Computed values

[r2SCAN] ordered BeSn0.5Si0.5Sb2 (space group I-4) (remark: doubtful: the gap is so narrow that the bands may be inverted): hole mass (harmonic mean over directions) = 0.151 m_e